First-principles data

We ran derived from AMSET without the carriers' screening of phonons (r²SCAN's bands fitted to HSE06's, with spin-orbit coupling), and from the phonons' Boltzmann equation (r²SCAN+rVV10) on Al2BiP (No. 122) and found that its peak p-type ZT at 600 K with the lattice thermal conductivity scaled from 300 K is 0.133.

We ran derived from AMSET without the carriers' screening of phonons (r²SCAN's bands fitted to HSE06's, with spin-orbit coupling), and from the phonons' Boltzmann equation (r²SCAN+rVV10) on Cu2MgGeTe4 (No. 121) and found that its peak p-type ZT at 600 K with the lattice thermal conductivity scaled from 300 K is 0.568.

When Tl2CuZnScTe4 (No. 160) (temperature: 600, bands: hse06, carriers: holes, doping: 19) is calculated with derived from AMSET without the carriers' screening of phonons (r²SCAN's bands fitted to HSE06's, with spin-orbit coupling), and from the phonons' Boltzmann equation (r²SCAN), the peak p-type ZT at 600 K with the lattice thermal conductivity scaled from 300 K is 0.63.